Computed values

Q: What does r2SCAN give for In₄Pt₂Th₅ in Pbam, #55?
A: The density is 11.35 g/cm³, the energy above competing phases is 23 meV/atom, the cohesive energy is 5.36 eV/atom and the states at Fermi level is 0.69 per eV per atom.